Calculated properties

Crystal & Theory & Remark & Density [g/cm³] \\
\hline
Ti17.4Ta13.7O68.9 glass & r2SCAN+rVV10 & a learned potential made the glass & 5.90 \\